Computed values

compound; symmetry; system; theory; remark; result
monoclinic Cs₂PbZn₂S₄; C2/m; (001) in-plane biaxial strain of -0.8%; revPBE0; -; "onset of strong absorption (10 per μm) 4.489 eV; reflectance at 589 nm 15.43 %; refractive index at 589 nm 2.294; extinction coefficient at 589 nm 0.000; refractive index at 193 nm 2.319; extinction coefficient at 193 nm 1.522"
monoclinic KZnNpO₅; C2/c; -; r2SCAN shifted to the HSE06 gap+SOC; -; "calculated onset above band gap 0.12 eV; onset of direct absorption at 10 per μm 3.75 eV; direct absorption at 589 nm 0.00 per μm; efficiency of an ideal solar cell 0.5 μm thick by direct absorption 9.6 %"
tetragonal Tl₄WO₅; I4; -; MGGAC; doubtful; hole mass (harmonic mean over directions) 0.708 m_e
VO2; P4/ncc; (001) surface, ending in VO2 over VO2, from the bulk band edges; HSE06; -; surface electron affinity 3.97 eV
rhombohedral BaPd₂Ag; R-3m; -; r²SCAN; -; "mean Bader charge (Ba) 1.31 e; mean Bader charge (Pd) -0.54 e; mean Bader charge (Ag) -0.23 e"
cubic Ra₂RhNbO₆; Fm-3m; -; r2SCAN shifted to the HSE06 gap; -; "direct absorption at 589 nm 0.00 per μm; efficiency of an ideal solar cell 0.5 μm thick by direct absorption 5.0 %"
orthorhombic Mg₃CdO₄; Cmmm; under 10 GPa; AM05; -; volume 9.9 Å³ per atom
trigonal BaBiNbO₆; P-31c; electrons; HSE06+SOC; -; "Seebeck coefficient at 900 K (doping 1e+18 per cm³) -650 μV/K; Seebeck coefficient at 900 K (doping 1e+19 per cm³) -452 μV/K; Seebeck coefficient at 900 K (doping 1e+20 per cm³) -255 μV/K; Seebeck coefficient at 900 K (doping 1e+21 per cm³) -73 μV/K"
monoclinic CsK₅F₆; C2/m; -; r²SCAN; -; "electron mass (along b) 0.53 m_e; electron mass (across that direction) 0.52 m_e"
monoclinic Mn₃Cr₂O₈; C2/m; -; r2SCAN+U shifted to the HSE06 gap; -; "onset of direct absorption at 1 per μm 3.00 eV; calculated onset above band gap 0.12 eV; onset of direct absorption at 10 per μm 3.35 eV; direct absorption at 589 nm 0.00 per μm; efficiency of an ideal solar cell 0.5 μm thick by direct absorption 4.4 %"
ScIrGe; Pnma; electrons; r2SCAN+SOC; The undoped crystal's own electrons and holes change the coefficient by 10 μV/K or more up to 10²¹ per cm³ at 300 K, up to 10²¹ at 600 K and up to 10²¹ at 900 K, and the second set's often at heavier doping and lower temperature too. Those values hang on the overlap, and on giving electrons and holes the same relaxation time. HSE06 gives these bands no gap; "highest power factor over relaxation time (300 K) 0.36 ×10¹⁰ W/(m K² s); highest power factor over relaxation time (600 K) 1.9 ×10¹⁰ W/(m K² s); highest power factor over relaxation time (900 K) 3.0 ×10¹⁰ W/(m K² s)"
(NH4)2NaInF6; Fm-3m; electrons; r2SCAN+SOC; -; "Seebeck coefficient at 300 K (doping 1e+18 per cm³) -418 μV/K; Seebeck coefficient at 300 K (doping 1e+19 per cm³) -226 μV/K; Seebeck coefficient at 300 K (doping 1e+20 per cm³) -76 μV/K"
tetragonal WRh₅Pt₂; I4/mmm; -; r²SCAN; -; "plasma frequency 5.34 eV; rms Fermi velocity 5.16 ×10⁵ m/s; resistivity times mean free path 9.43 ×10⁻¹⁶ Ω m²; lowest plasma frequency 4.16 eV; highest plasma frequency 5.84 eV; resistivity times mean free path along best axis 8.06 ×10⁻¹⁶ Ω m²"
Ti3MoIr4; R-3m; -; r²SCAN; -; volume 15.1 Å³ per atom
hexagonal LaBr3; P63/m; -; r2SCAN+rVV10; -; bulk modulus 33 GPa
orthorhombic Pt₄InGe₃; Cmc2₁; -; r²SCAN; -; bulk modulus 147 GPa